Simulation summary

1. YAgF4 in P4/mmm: PBEsol energy of formation -3.0 eV/atom
2. LiMn2Te3 in P6_322: r2SCAN energy of formation -0.6 eV/atom
3. Y3CuSe6 in P21/m: r2SCAN energy of formation -1.7 eV/atom
4. ZrMo3Ge2 in I4mm: HSE06 (remark: doubtful: it includes the strain energy of another functional's geometry) energy of formation -0.2 eV/atom
5. ZrAgCu4 in F-43m: OFR2 energy of formation -0.2 eV/atom
6. SnCl2 in P-3m1: HSE06+D3 energy of formation -1.1 eV/atom; vs experiment: SnCl2 (Pnma): formation enthalpy = -325.1 kJ/mol (298 K)
7. RbKRuBr6 in C2: r²SCAN+rVV10 energy of formation -1.0 eV/atom
8. AuNi2IO6 in R3: vdW-DF2 (remark: doubtful: it includes the strain energy of another functional's geometry) energy of formation -0.5 eV/atom
9. Bi7O5F11 in C2: LAK energy of formation -2.3 eV/atom
10. Rb2CdGeTe4 in I-42m: r²SCAN+rVV10 energy of formation -0.7 eV/atom
11. Mg2TiIn4 in I4/mmm: r2SCAN energy of formation -0.2 eV/atom
12. alpha-Sr2VO4 in I4/mmm: HSEsol energy of formation -3.0 eV/atom
13. SrCaHgP2 in Cmc2_1: r²SCAN+rVV10 energy of formation -1.0 eV/atom
14. CsBa2AlO4 in P2_13: r2SCAN energy of formation -2.7 eV/atom
15. CaIrRuSn2 in I-4m2: PBEsol energy of formation -0.3 eV/atom
16. ZnTe in P63mc: r²SCAN+rVV10 energy of formation -0.5 eV/atom; vs experiment: ZnTe (F-43m): formation enthalpy = -28.1 kcal/mol, or -0.609 eV/atom (298 K)
17. Zn2CdHg2Se2Te3 in P1, P1 order with 59% unlike pairs: r2SCAN (remark: doubtful: it includes the strain energy of another functional's geometry) energy of formation -0.5 eV/atom
18. Sc2AlN3 in P2_1/m: WC (remark: doubtful: it includes the strain energy of another functional's geometry) energy of formation -2.0 eV/atom
19. Th2MnC4 in Ibam: r2SCAN energy of formation -0.3 eV/atom
20. Al5As4Sb in I-4m2: PET-OMat-S+D3(BJ) (machine-learned potential) energy of formation -0.3 eV/atom
21. Y2Ni15Ir2 in R-3m: r2SCAN energy of formation -0.2 eV/atom
22. In2Ge2Te7 in Fd-3m: PBEsol energy of formation 0.1 eV/atom
23. TaTcSi in P-62m: r2SCAN energy of formation -0.7 eV/atom
24. Ga3Al5O12 in C2/m: r2SCAN energy of formation -2.8 eV/atom